Calculated properties

r²SCAN predicts that Re₂NbZr [P4/mmm] has a cell volume V (Z = 1) of 68.07 Å³ and a volume per atom of 17.02 Å³.

mBEEF predicts that Cd₃Mg₂Se₅ [I4̄m2] has a unit-cell volume (20 atoms) of 560.0 Å³ and a volume per atom of 28.00 Å³.